r2SCAN run on orthorhombic Ag4BaGa2 (space group Cmmm) finished: electric field gradient V_zz at Ba = -1.56 ×10²¹ V/m², Ba quadrupolar asymmetry parameter η_Q = 0.06, magnitude of the Ba quadrupole coupling constant = 8.89 MHz, highest ν_NQR(Ba) = 4.45 MHz, electric field gradient V_zz at Ga = -1.20 ×10²¹ V/m², Ga quadrupolar asymmetry parameter η_Q = 0.19
r2SCAN run on hexagonal GeLi8O6 (space group P63cm) finished: electric field gradient V_zz at Ge = 4.17 ×10²¹ V/m², Ge quadrupolar asymmetry parameter η_Q = 0.00, magnitude of the Ge quadrupole coupling constant = 19.8 MHz, highest ν_NQR(Ge) = 3.29 MHz
r²SCAN+U run on orthorhombic CsF5U (space group Imma) finished: electric field gradient V_zz at Cs = -6.12 ×10²¹ V/m², Cs quadrupolar asymmetry parameter η_Q = 0.60, magnitude of the Cs quadrupole coupling constant = 0.507 MHz, highest ν_NQR(Cs) = 0.105 MHz
r2SCAN run on monoclinic P3S2SnY6 (space group C2/m) finished: electric field gradient V_zz at Sn = 10.7 ×10²¹ V/m², Sn quadrupolar asymmetry parameter η_Q = 0.33, electric field gradient V_zz at S = -0.81 ×10²¹ V/m², S quadrupolar asymmetry parameter η_Q = 0.30, magnitude of the S quadrupole coupling constant = 1.36 MHz, highest ν_NQR(S) = 0.688 MHz
r2SCAN run on tetragonal F7KRb2Zn2 (space group I4/mmm) finished: electric field gradient V_zz at Rb = -0.199 ×10²¹ V/m², Rb quadrupolar asymmetry parameter η_Q = 0.00, magnitude of the Rb quadrupole coupling constant = 0.643 MHz, highest ν_NQR(Rb) = 0.322 MHz, electric field gradient V_zz at K = 0.129 ×10²¹ V/m², K quadrupolar asymmetry parameter η_Q = 0.00
r2SCAN run on monoclinic Ga4La3Zn2 (space group C2/m) finished: electric field gradient V_zz at Zn = 7.79 ×10²¹ V/m², Zn quadrupolar asymmetry parameter η_Q = 0.02, magnitude of the Zn quadrupole coupling constant = 23.0 MHz, highest ν_NQR(Zn) = 6.89 MHz
r²SCAN+rVV10 run on tetragonal Ag2Fr2S4Ti (space group P42/mcm) finished: electric field gradient V_zz at Fr = -8.28 ×10²¹ V/m², Fr quadrupolar asymmetry parameter η_Q = 0.62, electric field gradient V_zz at Ag = -4.83 ×10²¹ V/m², Ag quadrupolar asymmetry parameter η_Q = 0.43, electric field gradient V_zz at Ti = -1.25 ×10²¹ V/m², Ti quadrupolar asymmetry parameter η_Q = 0.00
r2SCAN run on ZnGaCr4Se8 (space group F-43m) finished: electric field gradient V_zz at Zn = 0.00 ×10²¹ V/m², electric field gradient V_zz at Ga = 0.00 ×10²¹ V/m², electric field gradient V_zz at Cr = -0.79 ×10²¹ V/m², Cr quadrupolar asymmetry parameter η_Q = 0.00, magnitude of the Cr quadrupole coupling constant = 2.88 MHz, highest ν_NQR(Cr) = 1.44 MHz
r2SCAN run on ZnGa4Sn (space group P6/mmm) finished: electric field gradient V_zz at Zn = 1.59 ×10²¹ V/m², Zn quadrupolar asymmetry parameter η_Q = 0.00, magnitude of the Zn quadrupole coupling constant = 4.69 MHz, highest ν_NQR(Zn) = 1.41 MHz, electric field gradient V_zz at Ga = 5.47 ×10²¹ V/m², Ga quadrupolar asymmetry parameter η_Q = 0.00
r²SCAN+rVV10 run on Hg3PaSe2Br6 (space group C2/m) finished: electric field gradient V_zz at Se = -30.9 ×10²¹ V/m², Se quadrupolar asymmetry parameter η_Q = 0.01
r²SCAN+rVV10 run on monoclinic Cl6In2Pa (space group P21/c) finished: electric field gradient V_zz at In = -1.34 ×10²¹ V/m², In quadrupolar asymmetry parameter η_Q = 0.45, magnitude of the In quadrupole coupling constant = 25.0 MHz, highest ν_NQR(In) = 4.10 MHz
r2SCAN run on monoclinic IrK2O12Os3 (space group C2) finished: electric field gradient V_zz at K = -0.47 ×10²¹ V/m², K quadrupolar asymmetry parameter η_Q = 0.93, magnitude of the K quadrupole coupling constant = 0.686 MHz, highest ν_NQR(K) = 0.389 MHz
r²SCAN+rVV10 run on monoclinic CrHf2Na2Te6 (space group C2/m) finished: electric field gradient V_zz at Na = 0.12 ×10²¹ V/m², Na quadrupolar asymmetry parameter η_Q = 0.94, magnitude of the Na quadrupole coupling constant = 0.300 MHz, highest ν_NQR(Na) = 0.170 MHz, electric field gradient V_zz at Cr = 4.92 ×10²¹ V/m², Cr quadrupolar asymmetry parameter η_Q = 0.25
r²SCAN+rVV10 run on monoclinic AgTe3Zn2 (space group Cc) finished: electric field gradient V_zz at Ag = 3.37 ×10²¹ V/m², Ag quadrupolar asymmetry parameter η_Q = 0.14
r2SCAN run on rhombohedral Au2GaSc4Zn (space group R-3m) finished: electric field gradient V_zz at Zn = -0.72 ×10²¹ V/m², Zn quadrupolar asymmetry parameter η_Q = 0.00, magnitude of the Zn quadrupole coupling constant = 2.12 MHz, highest ν_NQR(Zn) = 0.636 MHz, electric field gradient V_zz at Ga = 0.89 ×10²¹ V/m², Ga quadrupolar asymmetry parameter η_Q = 0.00
r2SCAN run on Pd6PtGa (space group P4/mmm) finished: electric field gradient V_zz at Ga = -1.21 ×10²¹ V/m², Ga quadrupolar asymmetry parameter η_Q = 0.00, magnitude of the Ga quadrupole coupling constant = 5.02 MHz, highest ν_NQR(Ga) = 2.51 MHz
r²SCAN+U run on tetragonal AgCuF6Na (space group P42nm) finished: electric field gradient V_zz at Na = -0.77 ×10²¹ V/m², Na quadrupolar asymmetry parameter η_Q = 0.46, magnitude of the Na quadrupole coupling constant = 1.93 MHz, highest ν_NQR(Na) = 1.00 MHz, electric field gradient V_zz at Ag = 25.3 ×10²¹ V/m², Ag quadrupolar asymmetry parameter η_Q = 0.19
r2SCAN run on Ca8AgIn2 (space group C2/m) finished: electric field gradient V_zz at Ag = -2.60 ×10²¹ V/m², Ag quadrupolar asymmetry parameter η_Q = 0.65, electric field gradient V_zz at In = -8.21 ×10²¹ V/m², In quadrupolar asymmetry parameter η_Q = 0.41, magnitude of the In quadrupole coupling constant = 153 MHz, highest ν_NQR(In) = 25.2 MHz
r2SCAN run on hexagonal AgCdLa (space group P-6m2) finished: electric field gradient V_zz at La = 11.1 ×10²¹ V/m², La quadrupolar asymmetry parameter η_Q = 0.00, magnitude of the La quadrupole coupling constant = 55.5 MHz, highest ν_NQR(La) = 11.9 MHz, electric field gradient V_zz at Ag = 13.7 ×10²¹ V/m², Ag quadrupolar asymmetry parameter η_Q = 0.00
r2SCAN run on monoclinic MoNb3V (space group C2/m) finished: electric field gradient V_zz at V = -0.66 ×10²¹ V/m², V quadrupolar asymmetry parameter η_Q = 0.41, magnitude of the V quadrupole coupling constant = 0.835 MHz, highest ν_NQR(V) = 0.176 MHz, electric field gradient V_zz at Mo = 0.94 ×10²¹ V/m², Mo quadrupolar asymmetry parameter η_Q = 0.71
r2SCAN run on tetragonal AgGa2In2Mg5 (space group P4/mbm) finished: electric field gradient V_zz at Ag = -3.60 ×10²¹ V/m², Ag quadrupolar asymmetry parameter η_Q = 0.00, electric field gradient V_zz at In = -4.42 ×10²¹ V/m², In quadrupolar asymmetry parameter η_Q = 0.12, magnitude of the In quadrupole coupling constant = 82.5 MHz, highest ν_NQR(In) = 13.7 MHz
r²SCAN+rVV10 run on tetragonal ClCs2HfI5 (space group I4mm) finished: electric field gradient V_zz at Cs = 1.67 ×10²¹ V/m², Cs quadrupolar asymmetry parameter η_Q = 0.19, magnitude of the Cs quadrupole coupling constant = 0.139 MHz, highest ν_NQR(Cs) = 0.030 MHz, electric field gradient V_zz at Hf = -11.9 ×10²¹ V/m², Hf quadrupolar asymmetry parameter η_Q = 0.00
r2SCAN run on tetragonal AlPt8 (space group I4/mmm) finished: electric field gradient V_zz at Al = 0.01 ×10²¹ V/m²
r2SCAN run on monoclinic CoGe4Pd3 (space group Pm) finished: electric field gradient V_zz at Co = 3.25 ×10²¹ V/m², Co quadrupolar asymmetry parameter η_Q = 0.46, magnitude of the Co quadrupole coupling constant = 33.0 MHz, highest ν_NQR(Co) = 6.91 MHz